Simulation summary

Within HSE06, SrTiPt2Ga (space group I-4m2) is found to have a frequency of the lowest Γ-point optical mode (negative values denote imaginary frequencies) of 94.17 cm⁻¹.
VCrB2 (space group Amm2) (10 GPa) was studied in PBEsol, where its frequency of the lowest Γ-point optical mode (negative values denote imaginary frequencies) equals 290.6 cm⁻¹.
Within optB88-vdW, ordered HfS0.5Se0.5Te (space group P3m1) is found to have a frequency of the lowest Γ-point optical mode (negative values denote imaginary frequencies) of 34.10 cm⁻¹.
Ba2Ag5YSe5S (space group Cm) was studied in PBEsol, where its frequency of the lowest Γ-point optical mode (negative values denote imaginary frequencies) equals 33.04 cm⁻¹.
Within HSE06, CsNaCdSnS4 (space group I-4) is found to have a frequency of the lowest Γ-point optical mode (negative values denote imaginary frequencies) of 54.34 cm⁻¹.
Au3Cu (space group Pm-3m) (+1.2% shear strain between [110] and [001]) was studied in r2SCAN, where its frequency of the lowest Γ-point optical mode (negative values denote imaginary frequencies) equals 77.82 cm⁻¹.
Cd5ZnSeS3Te2 (space group Cm) (-3% (010) biaxial strain) was studied in r2SCAN, where its frequency of the lowest Γ-point optical mode (negative values denote imaginary frequencies) equals 31.76 cm⁻¹.
Within PET-OMat-S (machine-learned potential), LiTaOsSn (space group F-43m) is found to have a frequency of the lowest Γ-point optical mode (negative values denote imaginary frequencies) of 148.2 cm⁻¹, a Tr(κ_L)/3 at room temperature of 18.09 W/m·K and an average κ_L at room temperature (isotopically pure) of 18.85 W/m·K.
RuPt2AgAu4 (space group R-3m) was studied in MACE-MPA-0 (machine-learned potential), where its frequency of the lowest Γ-point optical mode (negative values denote imaginary frequencies) equals 47.53 cm⁻¹.
PbCd2ZnSe4 (space group Pm) was studied in r2SCAN, where its frequency of the lowest Γ-point optical mode (negative values denote imaginary frequencies) equals 21.79 cm⁻¹.
Within PBEsol, CdZn3Se3Te (space group Cm) (-1.5% uniaxial strain along [001]) is found to have a frequency of the lowest Γ-point optical mode (negative values denote imaginary frequencies) of 29.05 cm⁻¹.
Within PBEsol, BaSrCa2P2O (space group I4mm) (+0.5% uniaxial strain along [001]) is found to have a frequency of the lowest Γ-point optical mode (negative values denote imaginary frequencies) of 80.29 cm⁻¹.
Ti2AgAl3 (space group Cmmm) was studied in EAM (force field) (remark: doubtful: it relaxed to a cell whose proportions differ from the given one's by over 8%), where its frequency of the lowest Γ-point optical mode (negative values denote imaginary frequencies) equals 98.92 cm⁻¹.
Within PBEsol, BaCaBeSb2 (space group Cmc21) (0.5 GPa) is found to have a frequency of the lowest Γ-point optical mode (negative values denote imaginary frequencies) of 54.01 cm⁻¹.
RbNaHgF6 (space group P312) was studied in PBEsol (remark: doubtful: two programs disagree under PBEsol), where its frequency of the lowest Γ-point optical mode (negative values denote imaginary frequencies) equals 44.63 cm⁻¹.
Ag2GeS2Te (space group Cmc21) (+4.5% shear deformation between [010] and [001]) was studied in PET-MAD-S 1.6 (machine-learned potential), where its frequency of the lowest Γ-point optical mode (negative values denote imaginary frequencies) equals 23.49 cm⁻¹.
Ir2B3 (space group P63/mmc) was studied in PBEsol, where its frequency of the lowest Γ-point optical mode (negative values denote imaginary frequencies) equals 76.21 cm⁻¹, its e-ph resistivity at room temperature (I ∥ ab) equals 32.01 uOhm cm, its ρ_ph(300 K) along c equals 180.7 uOhm cm, its total EPC strength λ equals 0.673 and its electronic MFP λ_e (T = 300 K) equals 3.401 nm.
Within r2SCAN, CaCu4In (space group F-43m) (uniaxially strained by -1.5% along [001]) is found to have a frequency of the lowest Γ-point optical mode (negative values denote imaginary frequencies) of 104.1 cm⁻¹.
Within PBEsol, strontium indate (space group Pnma) is found to have a frequency of the lowest Γ-point optical mode (negative values denote imaginary frequencies) of 68.93 cm⁻¹, a mean clamped-ion dielectric constant of 4.681 and a n_∞ (orientational average) of 2.163.
Within PBEsol, ordered Mg0.75Hg0.25Te (space group P-43m) (uniaxially strained by +3% along [001]) is found to have a frequency of the lowest Γ-point optical mode (negative values denote imaginary frequencies) of 30.78 cm⁻¹.
tungsten ditelluride (space group R3m) was studied in r2SCAN+rVV10, where its frequency of the lowest Γ-point optical mode (negative values denote imaginary frequencies) equals 124.6 cm⁻¹.
LiRhF4 (space group Cmmm) (uniaxially strained by +1.2% along [010]) was studied in r2SCAN, where its frequency of the lowest Γ-point optical mode (negative values denote imaginary frequencies) equals 58.71 cm⁻¹.
MgScInAl (space group Pmmm) was studied in PET-OMAD-S (machine-learned potential), where its frequency of the lowest Γ-point optical mode (negative values denote imaginary frequencies) equals 130.7 cm⁻¹.
Within PBEsol, ordered Cd0.25Zn0.75S0.75Te0.25 (space group Cm) (uniaxially strained by +3% along [100]) is found to have a frequency of the lowest Γ-point optical mode (negative values denote imaginary frequencies) of 27.50 cm⁻¹.